Computed values

With r²SCAN+rVV10, we obtain for Nb4C2SeCl2 (0001) in R3m, no. 160 a specific surface energy of 0.16 J/m^2. With r2SCAN, we obtain for the (051) surface of Cu11Sb3 in Amm2 a specific surface energy of 0.79 J/m^2. Calculations on the (10-12) surface of BaSr2O3 in P-3m1 with r2SCAN yield a specific surface energy of 0.52 J/m^2. With r²SCAN+rVV10, we obtain for a (10-17) slab of GeS2 (germanium disulfide) in R-3m, no. 166 a specific surface energy of 0.25 J/m^2.